Calculated properties

AlB2-type LuB2 (P6/mmm)
functional: r²SCAN+D4
unit cell volume (3 atoms): 33.03 Å³

Fe6PtNi (P4/mmm, tetragonal)
functional: PET-OMat-S (machine-learned potential)
remark: doubtful: it relaxed to a cell whose proportions differ from the given one's by over 8%
unit cell volume: 98.08 Å³
number of formula units Z: 1

Ga4AlSb5 (I-4, tetragonal)
functional: DFT-PBEsol
unit cell volume: 573.0 Å³
number of formula units Z: 2
volume per atom: 28.65 Å³

perovskite LaWN3
functional: DFT (r2SCAN)
unit cell volume (hexagonal axes, Z = 6): 388.8 Å³

Al4SiC4 (Pnma, orthorhombic)
functional: DFT (r2SCAN)
unit cell volume (36 atoms): 401.0 Å³

Co2ZrGe2 (I4/mmm, tetragonal)
functional: DFT (r2SCAN)
unit cell volume: 143.7 Å³
number of formula units Z: 2

ZrRhPdCu (Pmmm)
functional: hybrid DFT (HSE06)
unit cell volume (Z = 1): 60.16 Å³

spinel CdIn2O4
functional: RPBE
unit cell volume (56 atoms): 833.3 Å³

CsK3H4S4 (R3m, rhombohedral)
functional: DFT-PBEsol
unit cell volume (hexagonal axes): 884.2 Å³
number of formula units Z: 3

TiV4Mo (F-43m, cubic)
functional: AM05
unit cell volume (Z = 4): 336.6 Å³
volume per atom: 14.02 Å³

La2BiAlO6 (P4/mmm, tetragonal)
functional: MACE-MPA-0 (machine-learned potential)
unit cell volume: 142.0 Å³
number of atoms in the cell: 10
volume per atom: 14.20 Å³

TlMnF3 (Pm-3m, cubic)
functional: DFT (r2SCAN)
unit cell volume (Z = 1): 75.70 Å³
volume per atom: 15.14 Å³

Ag4SiGeS6 (P1)
functional: MACE-MPA-0 (machine-learned potential)
unit cell volume: 268.5 Å³
number of formula units Z: 1

Ni2AuCd (P4/mmm, tetragonal)
functional: hybrid DFT (HSE06)
unit cell volume: 57.20 Å³
number of atoms in the cell: 4

Rh2CdIn (P4/mmm, tetragonal)
functional: DFT (r2SCAN)
unit cell volume (4 atoms): 65.16 Å³

AgCdGaTe3 (Cm, monoclinic)
functional: r²SCAN+rVV10
unit cell volume: 380.0 Å³
number of atoms in the cell: 12